Computed values

kesterite CZTSe (I-4), Cu 2p, reference: copper, in space group 225 | r2SCAN | binding energy EB (E_VBM = 0) 932.13 eV | XPS binding energy shift -0.57 eV | initial-state contribution to the binding energy shift -1.31 eV | final-state contribution to the CLS 0.74 eV
tantalum pentoxide (C2/m), O 1s, reference: IrO2, in space group 136 | r2SCAN | binding energy EB (E_VBM = 0) 528.41 eV | XPS binding energy shift -1.59 eV | initial-state contribution to the binding energy shift -3.07 eV | final-state contribution to the CLS 1.48 eV
chalcopyrite ZnSnP2 (I-42d), Sn 3d core level, reference: white tin, in space group 141 | r2SCAN | binding energy EB (E_VBM = 0) 485.58 eV | XPS binding energy shift 0.68 eV | initial-state contribution to the binding energy shift 0.01 eV | final-state contribution to the CLS 0.67 eV
hexagonal gallium telluride, Te 3d5/2 | HSE06 | binding energy EB (E_VBM = 0) 569.93 eV
cubic gadolinium oxide, O 1s | HSE06 | binding energy EB (E_VBM = 0) 525.95 eV
1T-PtS2 (P-3m1), S 2p core level, reference: 2H-TaS2, in space group 194 | r2SCAN | binding energy EB (E_VBM = 0) 161.68 eV | XPS binding energy shift 0.87 eV | initial-state contribution to the binding energy shift 1.00 eV | final-state contribution to the CLS -0.13 eV
M-type lutetium tantalate, O 1s, reference: IrO2, in space group 136 | r2SCAN | binding energy EB (E_VBM = 0) 528.02 eV | XPS binding energy shift -1.98 eV | initial-state contribution to the binding energy shift -3.59 eV | final-state contribution to the CLS 1.61 eV
CuSc5Se8 (F-43m), Cu 2p core level, reference: copper, in space group 225 | r2SCAN | binding energy EB (E_VBM = 0) 931.57 eV | XPS binding energy shift -1.13 eV | initial-state contribution to the binding energy shift -2.21 eV | final-state contribution to the CLS 1.08 eV
Zn2TiO4 (P4322), Ti 2p core level, reference: titanium, in space group 194 | r2SCAN | binding energy EB (E_VBM = 0) 455.59 eV | XPS binding energy shift 1.79 eV | initial-state contribution to the binding energy shift 0.04 eV | final-state contribution to the CLS 1.75 eV
Sr2P2S6 (P21/c), S 2p3/2 | HSE06 | binding energy EB (E_VBM = 0) 160.16 eV
CaSn(BO3)2 (R-3), B 1s core level | HSE06 | binding energy EB (E_VBM = 0) 188.04 eV
LiNbO3-type ZnSnO3 (R3c), Sn 3d core level, reference: white tin, in space group 141 | r2SCAN | binding energy EB (E_VBM = 0) 484.52 eV | XPS binding energy shift -0.38 eV | initial-state contribution to the binding energy shift -2.12 eV | final-state contribution to the CLS 1.74 eV
mullite-type Bi2Al4O9, O 1s, reference: IrO2, in space group 136 | r2SCAN | binding energy EB (E_VBM = 0) 528.56 eV | XPS binding energy shift -1.44 eV | initial-state contribution to the binding energy shift -3.46 eV | final-state contribution to the CLS 2.02 eV
BaSr3Ti4O12 (I4mm), Ti 2p3/2 core level | HSE06 | binding energy EB (E_VBM = 0) 455.51 eV
2H-WS2 (P63/mmc), S 2p3/2 core level | HSE06 | binding energy EB (E_VBM = 0) 161.72 eV
bismuth ferrite (R3m), O 1s, reference: IrO2, in space group 136 | r2SCAN | binding energy EB (E_VBM = 0) 528.31 eV | XPS binding energy shift -1.69 eV | initial-state contribution to the binding energy shift -2.38 eV | final-state contribution to the CLS 0.69 eV